We ran r2SCAN+rVV10 on Cu2SnO5 [P2/c] and found that its cell volume (16 atoms) is 193.8 Å³.
When HfZr₃O₈ [No. 1] is calculated with PBEsol, the cell volume is 134.0 Å³ and the number of formula units Z is 1.
When Ba₂SnTiO₆ [No. 225] is calculated with AM05, the cell volume is 539.2 Å³ and the number of formula units Z is 4.
We ran PBEsol on CdHgBe₂S₄ [No. 121] and found that its cell volume is 304.8 Å³ and its number of formula units Z is 2.
We ran rVV10 on C₈H₆O₄S₂W [No. 2] and found that its cell volume (Z = 2) is 552.4 Å³.
When PtBe [Pm-3m] is calculated with PBE, the cell volume (2 atoms) is 23.06 Å³.
We ran r2SCAN on K₄SiCN₄ [No. 12] and found that its cell volume is 399.9 Å³ and its number of atoms in the cell is 20.
When TiPd₇ [No. 139] is calculated with PET-OMAD-S (machine-learned potential), the cell volume (Z = 2) is 232.1 Å³ and the volume per atom is 14.51 Å³.
When scheelite LiGdF₄ is calculated with revPBE, the cell volume (24 atoms) is 320.4 Å³ and the volume per atom is 13.35 Å³.
We ran PBEsol on MgCdSSe [No. 26] and found that its cell volume is 202.3 Å³ and its number of atoms in the cell is 8.
When ZrPtPd₄ [No. 216] is calculated with SevenNet-l3i5 (machine-learned potential), the cell volume is 404.1 Å³ and the number of atoms in the cell is 24.
We ran r2SCAN on SrLaZn₁₀ [No. 47] and found that its cell volume (Z = 1) is 216.2 Å³.
We ran r2SCAN+rVV10 on Cs₂CuHS₂ [No. 11] and found that its cell volume (Z = 2) is 372.7 Å³.
We ran PET-MAD-S 1.6 (machine-learned potential) on Ba₂Ag₈ZnHg [No. 187] and found that its cell volume (12 atoms) is 274.8 Å³ and its volume per atom is 22.90 Å³.
We ran r2SCAN on Y₂S [No. 129] and found that its cell volume (Z = 2) is 155.2 Å³ and its volume per atom is 25.87 Å³.
We ran HSE06 on SrCaSi [No. 216] and found that its cell volume is 406.4 Å³ and its number of atoms in the cell is 12.
We ran PET-OMat-S (machine-learned potential) on MnCo₄In₃ [No. 166] and found that its cell volume (hexagonal axes) is 345.0 Å³ and its number of formula units Z is 3.
When chalcopyrite CuInSe2 [I-42d] is calculated with r2SCAN+rVV10, the cell volume is 387.4 Å³, the number of atoms in the cell is 16 and the volume per atom is 24.21 Å³.
We ran SevenNet-l3i5 (machine-learned potential) on CaTiF₆ [No. 225] and found that its cell volume is 578.5 Å³ and its number of formula units Z is 4.
When Hg2SSe [P-4m2] is calculated with PBEsol, the cell volume is 108.9 Å³ and the number of formula units Z is 1.
When TiCrCo [Amm2] is calculated with r2SCAN, the cell volume is 308.9 Å³ and the number of atoms in the cell is 24.
We ran r2SCAN on orthorhombic CaCl2 [Pnnm] and found that its cell volume is 168.5 Å³ and its number of atoms in the cell is 6.
We ran r2SCAN+D3 on MoPt [No. 51] and found that its cell volume (Z = 2) is 59.72 Å³.
When Ta₆MnGa₂ [No. 189] is calculated with r2SCAN, the cell volume is 148.6 Å³ and the number of formula units Z is 1.
When Hf₃Ag₂AuZn₆ [No. 71] is calculated with PET-OMat-S (machine-learned potential), the cell volume is 402.7 Å³, the number of atoms in the cell is 24 and the volume per atom is 16.78 Å³.
When Sc₂InN₃ [No. 164] is calculated with SevenNet-l3i5 (machine-learned potential), the cell volume (Z = 1) is 72.20 Å³ and the volume per atom is 12.03 Å³.
We ran r2SCAN on half-Heusler ThPtSn and found that its cell volume is 314.0 Å³ and its number of formula units Z is 4.
We ran LDA on RbHg₂InSe₄ [No. 23] and found that its cell volume is 465.3 Å³, its number of formula units Z is 2 and its volume per atom is 29.08 Å³.
When ZnSiO₃ [No. 72] is calculated with MACE-MPA-0 (machine-learned potential) (remark: doubtful: the cells may differ in a second way, such as a distortion that only some of them made, so their differences needn't come from the stated change), the cell volume (40 atoms) is 580.8 Å³ and the volume per atom is 14.52 Å³.
We ran r2SCAN on Pd₆ZnBBi [No. 174] and found that its cell volume (Z = 1) is 135.5 Å³.
When FeO₂ [No. 13] is calculated with r2SCAN, the cell volume (Z = 4) is 111.1 Å³ and the volume per atom is 9.260 Å³.
We ran r2SCAN on K₂ScReO₆ [No. 166] and found that its cell volume (hexagonal axes) is 841.2 Å³ and its number of formula units Z is 6.